Formula	Space group	Method	Weiss temperature [K]
K3Co2Br8	R-3m	r2SCAN meta-GGA	2.3